Simulation summary

When Sr2In3Ga [Cm, #8] is calculated with r2SCAN, the real dielectric function ε1(633 nm) is 8.0 and the ε2 at 633 nm is 31.

We ran r²SCAN+rVV10 on P-3m1 Sc2C(0001) on P63/mmc Nb2GaC(0001) and found that its work of interfacial separation is 3.41 J m⁻², its shortest nearest-neighbor distance across the interface is 2.81 Å and its junction contact potential is 0.00 eV.

When BiAuO3 [Pnma, #62] is calculated with r²SCAN+rVV10, the maximum phonon frequency is 655 1/cm, the highest LO phonon frequency at Γ is 655 1/cm, the arithmetic mean of the phonon frequencies is 302 1/cm, the Debye temperature θD from the average phonon frequency is 580 K, the maximum phonon gap width Δω_max is 27 1/cm and the zero-point energy is 56.2 meV atom⁻¹.

We ran r²SCAN+rVV10 on K2TaI2Br4 [P-1, #2] and found that its mean Ta spin moment together with the spin it induces in its surroundings is 1 μ_B.

When Y3Ru2Pd [P4/mmm, #123] is calculated with r2SCAN, the interband part of Im ε(ω) at a photon energy of 3 eV is 10 and the interband part of Im ε(ω) at a photon energy of 5 eV is 9.0.

We ran r²SCAN+U on rhombohedral cobalt hexafluorozirconate and found that its mean Co Bader volume is 9.2 Å3, its mean Zr Bader volume is 9.9 Å3 and its mean F Bader volume is 16.1 Å3.

We ran r2SCAN on Y2RuIr3P4 [P-4m2, #115] and found that its volume is 16.0 Å^3/atom.

When CB electrons in Ca3Al2Ge2 [Immm, #71] is calculated with HSE06 + SOC, the Seebeck coefficient S at T = 300 K and doping concentration 1e+20 cm⁻³ is 0 μV K⁻¹.

When LiSr2AuO4 [P4/mmm, #123] (biaxially strained by +2% in the (001) plane, cell otherwise fixed) is calculated with HSE06, the calculated bandgap is 2.95 eV.

We ran r2SCAN on KAg2PS4 [I-42m, #121] and found that its ⟨ħω_LO⟩ is 22 meV.

When Zr4C2BiAs [P-6m2] is calculated with r2SCAN, the density of states at the Fermi level is 0.48 per eV per atom.

We ran r2SCAN on RhIrAl2 [P4/mmm, #123] and found that its unscreened plasma frequency is 4.54 eV, its vF,rms is 6.29 ×10⁵ m/s, its bulk resistivity × electron mean free path is 19.8 ×10⁻¹⁶ Ω m², its minimum unscreened plasma frequency is 4.48 eV, its max. plasma freq. is 4.57 eV and its resistivity scaling figure of merit ρλ for the best axis is 19.5 ×10⁻¹⁶ Ω m².

We ran r2SCAN on Sr6N3I2Br [P-3m1, #164] and found that its net magnetic moment μ is 0.00 Bohr magnetons per atom.

When Ca2AuGe [P2_1/m, #11] is calculated with r2SCAN (remark: metallic, and in good metals electrons carry most of the heat), the Pugh's ratio B/G is 1.88, the longitudinal acoustic velocity is 3.88 km s⁻¹, the sound velocity vT (shear mode) is 2.16 km s⁻¹, the Debye-averaged speed of sound is 2.41 km s⁻¹, the TD is 245 K and the κL,min is 0.53 W/(m K).

We ran r2SCAN on La2IrZn3 [Cm, #8] and found that its elastic constant C44 is 23.8 GPa, its elastic constant C55 is 20.3 GPa, its elastic constant C66 is 10.9 GPa, its elastic constant C15 is -10.7 GPa, its elastic constant C25 is 6.8 GPa and its elastic constant C35 is -5.5 GPa.

We ran r2SCAN on BaMgPd2 [R-3m] and found that its heat of formation is -0.58 eV/atom.

We ran r2SCAN on CoNi2Ga4 [I4/mmm, #139] and found that its heat of formation is -0.28 eV/atom.

We ran r²SCAN with HSE06 band edges on an oxygen vacancy in hexagonal perovskite Ba5Ta4O15 (most favourable growth environment for this defect, position 6i, (x, y, z) = (0.16, 0.84, 0.39)) (remark: further charges may be stable) and found that its defect formation energy E^f for a mid-gap Fermi level is -2.00 eV.

When Y2Au2Zn3 [C2/m, #12] is calculated with r2SCAN, the electric field gradient Vzz at Y is 1.68 ×10²¹ V/m² and the yttrium electric field gradient (EFG) asymmetry parameter is 0.10.

When the MnO (100)/PbSe (100) heterointerface is calculated with r²SCAN+rVV10 with HSE06 band edges, the valence-band offset (MnO minus PbSe) is -0.46 eV.

When a pair made of boron on a lattice site and manganese in an interstitial position in c-silicon is calculated with HSE06 (remark: shallow levels aren't counted), the upper limit of the stable charge-state range is 1 e and the min. stable charge state is 0 e.

We ran r²SCAN+rVV10 with HSE06 band edges on the SnS2 (0001)/InAs (100) heterointerface and found that its valence-band offset (SnS2 minus InAs) is -2.00 eV and its conduction-band offset (SnS2 minus InAs) is -0.01 eV.

When K2VAs2 [Ibam, #72] (calculated at 600 K) is calculated with r²SCAN+rVV10, the κL ∥ a (within one 100 nm grain) is 0.52 W/(m K), the single-grain lattice thermal conductivity κl (b axis, 100 nm grain) is 0.46 W/(m K) and the c-axis lattice thermal conductivity of a single 100 nm grain is 1.9 W/(m K).

When Sr2Mg6Ag3 [P-62m] is calculated with r2SCAN, the ρλ product along the least favorable axis is 15.9 ×10⁻¹⁶ Ω m².

We ran r²SCAN+rVV10 on YCI [C2/m, #12] and found that its reflectivity for light of wavelength 450 nm is 21 %, its reflectivity for light of wavelength 550 nm is 21 %, its reflectivity for light of wavelength 633 nm is 33 % and its reflectivity for light of wavelength 650 nm is 33 %.

When TiW2O8 [P2/c] is calculated with r2SCAN, the ε_elec from r2SCAN is 5.53.

When Sr2CuIn8 [P4/mmm, #123] is calculated with r2SCAN, the lightness (L*) is 91, the a* value is 0.00, the b* value is 2 and the metric chroma C*ab is 2.

We ran r²SCAN shifted to the HSE06 gap on RbAg2HfF8 [C2/m, #12] and found that its RI at 589 nm (along c) is 1.16, its RI at 589 nm (along b) is 1.45 and its refractive index along a* (λ = 589 nm) is 1.52.

When SrZn2Sn2 [C2/m, #12] is calculated with r2SCAN (remark: metallic, and in good metals electrons carry most of the heat), the Pugh's ratio B/G is 1.52, the longitudinal acoustic velocity is 3.99 km s⁻¹, the sound velocity vT (shear mode) is 2.36 km s⁻¹, the Debye-averaged speed of sound is 2.62 km s⁻¹, the TD is 268 K and the κL,min is 0.57 W/(m K).

We ran HSE06 on an aluminum vacancy in AgCdAlTe3 [Cm, #8] (remark: further charges may be stable) and found that its (3-/2-) charge transition level above the VBM is 0.84 eV and its (3-/2-) charge transition level below the CBM is 0.48 eV.

We ran r2SCAN on BaPt3In4 [R-3m, #166] and found that its indium 5p occupation number per atom is 1.9 and its occupied In 5p band centre relative to EF is -3.42 eV.

We ran r²SCAN with HSE06 band edges on a chlorine-on-oxygen substitution in paratellurite (tellurium dioxide) and found that its (-/+) charge transition level above the VBM is 3.05 eV and its (-/+) charge transition level below the CBM is 1.11 eV.